Computed values

Crystal  Space group  Method  States at the Fermi level [per eV per atom]
tetragonal In₃Rh₄Sc  I4/mmm, #139  r²SCAN  0.38
Pd4Ga  Fdd2  r²SCAN  0.46
monoclinic As₄Fe₄Ti₃  Pm, #6  r²SCAN  0.40
orthorhombic CoSnTi  Pnma, #62  r²SCAN  0.48